Computed values

IrPt2PdSi4 [Pm]; DFT-PBEsol; cell volume V: 116.5 Å³; number of formula units Z: 1; volume per atom: 14.57 Å³
Mo3S4Te2 [P3m1, trigonal]; r2SCAN+D3(BJ); cell volume: 186.4 Å³; number of atoms in the cell: 9
AlBiCsH [P3m1, trigonal]; WC; volume of the unit cell: 117.4 Å³; number of atoms in the cell: 4
BaKTl4 [P-6m2, hexagonal]; DFT-r2SCAN; cell volume V (6 atoms): 204.5 Å³
Bi3O14SbSn4 [R-3m, rhombohedral]; SevenNet-0 (machine-learned potential); cell volume (hexagonal axes, Z = 3): 919.9 Å³
CHfPTi [P3m1, trigonal]; PET-MAD-S 1.6 (machine-learned potential); unit-cell volume (Z = 1): 55.52 Å³; volume per atom: 13.88 Å³
Pb2YBiO6 [P4/mmm]; SevenNet-0 (machine-learned potential); unit cell volume (10 atoms): 163.8 Å³; volume per atom: 16.38 Å³
CeI6Mn [P-31m, trigonal]; r2SCAN+U+rVV10; volume of the conventional unit cell (Z = 1): 326.5 Å³
cubic zirconium monocarbide; DFT-r2SCAN; unit cell volume: 104.6 Å³; number of formula units Z: 4
CSSc2 [I-42d, tetragonal]; PET-OMat-S+D3(BJ) (machine-learned potential); cell volume V: 267.7 Å³; number of atoms in the cell: 16
AsAuBaSr [F-43m, cubic]; rSCAN; cell volume V (16 atoms): 479.5 Å³; volume per atom: 29.97 Å³
ClK2O6Sc [Fm-3m, cubic]; DFT-r2SCAN; unit-cell volume: 443.2 Å³; number of formula units Z: 4
UAuSi [P-6m2]; DFT-r2SCAN; unit-cell volume (Z = 1): 63.87 Å³
AuSn3 [Pm-3m, cubic]; DFT-PBE; cell volume V: 100.2 Å³; number of atoms in the cell: 4; volume per atom: 25.05 Å³
K2Pd3Te4 [Fmmm, orthorhombic]; PBEsol+SOC; cell volume (Z = 4): 1039 Å³; volume per atom: 28.86 Å³
AlRu3Ti2 [P4/mmm, tetragonal]; DFT-r2SCAN; unit-cell volume (6 atoms): 84.21 Å³
Cs5CuO2Te [P4/mmm, tetragonal]; PBEsol+U; cell volume (9 atoms): 327.1 Å³
F6KLiZr [P312, trigonal]; r2SCAN+rVV10; volume of the conventional unit cell (9 atoms): 139.9 Å³
Ba3CoO9V2 [P-3m1, trigonal]; PBE+U; volume of the unit cell: 193.8 Å³; number of formula units Z: 1; volume per atom: 12.92 Å³
BBrMg2N2 [C2/c, monoclinic]; DFT-PBEsol; unit cell volume (24 atoms): 367.5 Å³
AlCaIr2Ta [I-4m2, tetragonal]; DFT-HSE06; volume of the unit cell: 191.9 Å³; number of formula units Z: 2
scheelite calcium tungsten oxide; DFT-PBEsol; unit cell volume (Z = 4): 307.0 Å³
Ag5In3O4 [Pm, monoclinic]; DFT-PBEsol; unit cell volume (12 atoms): 207.8 Å³
Fe4O9P2 [P21/c, monoclinic]; r2SCAN+U; cell volume V (Z = 4): 676.2 Å³
Hf2Ni9Zr [R-3m, rhombohedral]; DFT-r2SCAN; unit-cell volume (hexagonal axes, Z = 3): 455.8 Å³
ScHf2Rh3 [P4/mmm]; PET-OMAD-S (machine-learned potential) (remark: doubtful: it relaxed to a cell whose proportions differ from the given one's by over 8%); conventional cell volume (Z = 1): 100.5 Å³
Ruddlesden–Popper Sr3Ti2O7 [I4/mmm]; SevenNet-0 (machine-learned potential); unit cell volume: 318.1 Å³; number of atoms in the cell: 24; volume per atom: 13.26 Å³
Sr2Cu(PO4)2 [C2/m]; DFT-r2SCAN; volume of the conventional unit cell: 369.5 Å³; number of formula units Z: 2
LiAlS2 [I-42d]; DFT (LDA); conventional cell volume: 304.4 Å³; number of atoms in the cell: 16
Br3PtS4SbZr [P-1, triclinic]; r2SCAN+rVV10; volume of the conventional unit cell (20 atoms): 536.6 Å³; volume per atom: 26.83 Å³
Au2Si3Y2 [Cmcm, orthorhombic]; DFT-r2SCAN; volume of the conventional unit cell: 533.1 Å³; number of atoms in the cell: 28
C3Ge12Sn [Pm, monoclinic]; DFT (LDA); conventional cell volume (Z = 1): 289.1 Å³